Q: What does PBEsol+DMFT give for a (100) surface slab of MgNi2Si2 (thickness: approx. 11 Å, indexing: ordered cell, substitution: In for outermost Mg)?
A: The γ is 5.935 mJ/(mol K²).

Task: estimate the DFT (r2SCAN) result for Cr2MnV8 (C2/m).
Answer: energy above the ground-state hull 35 meV per atom, cohesive energy (E_coh) 4.33 eV atom⁻¹, Fermi-level density of states 1.05 per eV per atom, unrenormalized Sommerfeld coefficient γ_0 27.2 mJ/(mol K²) and theoretical density 6.77 g/cm^3

Q: What does DFT (r2SCAN) give for Pd2PtY8 (C2/m)?
A: The energy above the ground-state hull is 63 meV per atom, the cohesive energy (E_coh) is 4.82 eV atom⁻¹, the Fermi-level density of states is 0.90 per eV per atom, the unrenormalized Sommerfeld coefficient γ_0 is 23.2 mJ/(mol K²), the theoretical density is 6.37 g/cm^3 and the ΔH_f (incl. SOC) is -0.556 eV atom⁻¹.

Task: estimate the DFT (r2SCAN) result for BaGeF (R-3m).
Answer: energy above the ground-state hull 50 meV per atom, cohesive energy (E_coh) 4.62 eV atom⁻¹, Fermi-level density of states 0.03 per eV per atom, unrenormalized Sommerfeld coefficient γ_0 0.21 mJ/(mol K²) and theoretical density 5.29 g/cm^3

Q: What does DFT (r2SCAN) give for AsLaRh (I41md)?
A: The isochoric molar heat capacity at 50 K is 33.6 J/(mol K), the isochoric molar heat capacity at 100 K is 56.7 J/(mol K), the isochoric molar heat capacity at 200 K is 69.0 J/(mol K), the isochoric molar heat capacity at 298 K is 72.0 J/(mol K), the isochoric molar heat capacity at 600 K is 74.1 J/(mol K) and the isochoric molar heat capacity at 1000 K is 74.7 J/(mol K).

Q: What does DFT (r2SCAN) give for amorphous W55Ir40Au5 (remark: a learned potential made the glass)?
A: The DOS(E_F) is 0.64 per eV per atom and the Sommerfeld parameter γ without mass enhancement is 1.8 ×10⁻⁴ k_B/K per atom.

Q: What does r2SCAN+DMFT at 600 K with a fixed double counting give for C4TaTi4 (I4/m)?
A: The relative DMFT spectral weight of the magnetic ions at the poorer gap edge (taken as 0 for no gap or a gap set by a wide band) is 0.00 % and the electronic heat capacity coefficient by DMFT is 8.73 mJ/(mol K²).

Q: What does r2SCAN+rVV10 give for a-Sb21In20Ge6Se53 (remark: a learned potential made the glass)?
A: The vibrational entropy (300 K) is 5.26 k_B per atom and the ZPVE is 22.4 meV per atom.

Q: What does PBEsol+DMFT give for MnTa2 (I4/mmm)?
A: The γ is 3.222 mJ/(mol K²).

Q: What does DFT (r2SCAN) give for CrSnSe3 (R-3)?
A: The energy above the ground-state hull is 87 meV per atom, the cohesive energy (E_coh) is 3.41 eV atom⁻¹, the Fermi-level density of states is 0.39 per eV per atom, the unrenormalized Sommerfeld coefficient γ_0 is 4.60 mJ/(mol K²), the theoretical density is 5.70 g/cm^3 and the ΔH_f (incl. SOC) is -0.545 eV atom⁻¹.

Task: estimate the DFT (r2SCAN) result for Zr5Ru4Zn (P4/mmm).
Answer: energy above the ground-state hull 7 meV per atom, cohesive energy (E_coh) 6.14 eV atom⁻¹, Fermi-level density of states 0.19 per eV per atom, unrenormalized Sommerfeld coefficient γ_0 4.4 mJ/(mol K²) and theoretical density 8.78 g/cm^3

Q: What does DFT (r2SCAN) give for TiVW2 (Immm)?
A: The energy above the ground-state hull is 41 meV per atom, the cohesive energy (E_coh) is 6.35 eV atom⁻¹, the Fermi-level density of states is 0.97 per eV per atom, the unrenormalized Sommerfeld coefficient γ_0 is 9.12 mJ/(mol K²), the theoretical density is 12.59 g/cm^3 and the ΔH_f (incl. SOC) is -0.021 eV atom⁻¹.